DFT results

| crystal | space group | method | remark | result |
|---|---|---|---|---|
| BaIrSnO6 | P312, No. 149 | mBEEF | not the ground state | unit-cell volume 143.5 Å³; number of formula units Z 1; volume per atom 15.95 Å³ |
| Ba2CoGeO6 | P2_1, No. 4 | r2SCAN+U | - | unit-cell volume (Z = 2) 339.4 Å³ |
| K2MoF5 | Pnma, No. 62 | r2SCAN+U | - | unit-cell volume (Z = 4) 531.8 Å³ |
| Cs2LiIrBr6 | P-3m1 | rev-vdW-DF2 | - | unit-cell volume (10 atoms) 312.9 Å³; volume per atom 31.29 Å³ |
| Nb15CoB16 | Cmm2, No. 35 | DFT (r2SCAN) | - | unit-cell volume (Z = 2) 721.3 Å³ |
| CdZnSSe | P3m1 | MS-B86bl | - | unit-cell volume (12 atoms) 295.7 Å³ |
| KNaAlGaTe4 | I222, No. 23 | rev-vdW-DF2 | - | unit-cell volume 483.3 Å³; number of formula units Z 2 |
| In2PAs | P3m1, No. 156 | DFT-LDA | - | unit-cell volume (12 atoms) 314.9 Å³ |